r²SCAN with spin–orbit coupling gives AgCrTaS4 (Imma) a local orbital moment on Cr for spin quantisation along the c axis of -0.031 Bohr magnetons and a Cr orbital moment for magnetization along the b axis of -0.030 Bohr magnetons.
r²SCAN with spin–orbit coupling predicts that AcCrO4 (I4_1/amd) has a local orbital moment on Cr for spin quantisation along the c axis of -0.032 Bohr magnetons and a chromium orbital moment m_orb for S ∥ a of -0.007 Bohr magnetons.
r²SCAN with spin–orbit coupling gives Y2Co2Te (P6_3/mmc) a local orbital moment on Y for spin quantisation along the c axis of -0.002 Bohr magnetons, a local orbital moment on Co for spin quantisation along the c axis of 0.063 Bohr magnetons, an yttrium orbital moment m_orb for S ∥ a of -0.002 Bohr magnetons and a cobalt orbital moment m_orb for S ∥ a of 0.064 Bohr magnetons.
r²SCAN with spin–orbit coupling predicts that Sc3CoRu2Sn3 (P-62m) has a local orbital moment on Co for spin quantisation along the c axis of 0.043 Bohr magnetons, a local orbital moment on Ru for spin quantisation along the c axis of 0.002 Bohr magnetons, a cobalt orbital moment m_orb for S ∥ a of 0.064 Bohr magnetons and a ruthenium orbital moment m_orb for S ∥ a of 0.001 Bohr magnetons.
r²SCAN with spin–orbit coupling gives CsYVBr6 (P312) a local orbital moment on V for spin quantisation along the c axis of -0.008 Bohr magnetons and an orbital moment μL of V with magnetisation parallel to [1 −1 0] of -0.008 Bohr magnetons.
r²SCAN with spin–orbit coupling predicts that Mn2HfAl (Fm-3m) has a manganese orbital moment m_orb for S ∥ a of -0.021 Bohr magnetons and a hafnium orbital moment m_orb for S ∥ a of -0.033 Bohr magnetons.
r²SCAN with spin–orbit coupling gives VCrRuGe (F-43m) a vanadium orbital moment m_orb for S ∥ a of -0.007 Bohr magnetons, a chromium orbital moment m_orb for S ∥ a of 0.009 Bohr magnetons and a ruthenium orbital moment m_orb for S ∥ a of 0.014 Bohr magnetons.
r²SCAN with spin–orbit coupling predicts that La4FeZn3 (P4/mmm) has a local orbital moment on Fe for spin quantisation along the c axis of 0.042 Bohr magnetons and an iron orbital moment m_orb for S ∥ a of 0.043 Bohr magnetons.
r²SCAN with spin–orbit coupling gives CrRu5Al4 (P4/mmm) a local orbital moment on Cr for spin quantisation along the c axis of 0.019 Bohr magnetons.
r²SCAN with spin–orbit coupling gives MoNi3Rh3 (P6_3/m) a local orbital moment on Ni for spin quantisation along the c axis of 0.050 Bohr magnetons, a local orbital moment on Rh for spin quantisation along the c axis of 0.010 Bohr magnetons, a molybdenum orbital moment m_orb for S ∥ a of -0.002 Bohr magnetons, a nickel orbital moment m_orb for S ∥ a of 0.051 Bohr magnetons and a rhodium orbital moment m_orb for S ∥ a of 0.009 Bohr magnetons.
r²SCAN with spin–orbit coupling predicts that NaCr2Cl6 (C2/m) has a Cr orbital moment for magnetization along the b axis of -0.023 Bohr magnetons and an orbital moment μL of Cr for spins parallel to [−0.80 0 1] of -0.022 Bohr magnetons.
r²SCAN with spin–orbit coupling predicts that MnTiN2 (I4_1/amd) has a local orbital moment on Ti for spin quantisation along the c axis of -0.005 Bohr magnetons and a titanium orbital moment m_orb for S ∥ a of -0.003 Bohr magnetons.